{"formula": "4H-SiC", "sg": "P63mc", "case": "Ge on Si's site next to Ti on Si's site", "xc": "r2SCAN meta-GGA", "trap level Et − Ev (0/−) [eV]": 2.77}
{"formula": "cassiterite (tin dioxide)", "case": "boron on the tin site (BSn)", "xc": "r2SCAN with HSE06 band edges", "trap level Et − Ev (3+/2+) [eV]": 0.41, "trap depth Ec − Et (3+/2+) [eV]": 2.43, "trap level Et − Ev (0/−) [eV]": 1.58, "trap depth Ec − Et (0/−) [eV]": 1.26}
{"formula": "alpha-Al2O3", "sg": "R-3c", "case": "C on Al's site next to Si on Al's site", "xc": "HSE06 hybrid DFT", "trap level Et − Ev (0/−) [eV]": 5.59, "trap depth Ec − Et (0/−) [eV]": 2.51}
{"formula": "rhombohedral Ba2C6MgN6O6", "sg": "R-3", "case": "cobalt on the magnesium site (CoMg)", "xc": "r2SCAN with HSE06 band edges", "trap level Et − Ev (2+/+) [eV]": 0.19, "trap depth Ec − Et (2+/+) [eV]": 5.50, "trap level Et − Ev (+/0) [eV]": 1.24, "trap depth Ec − Et (+/0) [eV]": 4.45, "trap level Et − Ev (0/−) [eV]": 4.54, "trap depth Ec − Et (0/−) [eV]": 1.15}
{"formula": "Cu6Hg3As4S12", "sg": "R3", "case": "Er on Hg's site", "xc": "r2SCAN with HSE06 band edges", "remark": "further charges may be stable; 4f levels left out", "trap level Et − Ev (+/−) [eV]": 0.95, "trap depth Ec − Et (+/−) [eV]": 0.30}
{"formula": "cubic ordered BaZr0.5Ti0.5O3", "sg": "Fm-3m", "case": "manganese on the zirconium site (MnZr)", "xc": "HSE06 hybrid DFT", "trap level Et − Ev (−/2−) [eV]": 1.87, "trap depth Ec − Et (−/2−) [eV]": 2.00}
{"formula": "rhombohedral scandium carbodiimide (Sc2(CN2)3)", "sg": "R-3c", "case": "lithium in an interstitial position (Li_i)", "xc": "HSE06 hybrid DFT", "remark": "further charges may be stable", "trap level Et − Ev (+/0) [eV]": 4.33, "trap depth Ec − Et (+/0) [eV]": 0.34}
{"formula": "alpha-germanium telluride", "case": "tellurium-on-germanium antisite (TeGe)", "xc": "r2SCAN+rVV10 with HSE06 band edges", "remark": "further charges may be stable", "trap level Et − Ev (2+/+) [eV]": 0.21, "trap depth Ec − Et (2+/+) [eV]": 0.52, "trap level Et − Ev (+/0) [eV]": 0.21, "trap depth Ec − Et (+/0) [eV]": 0.52}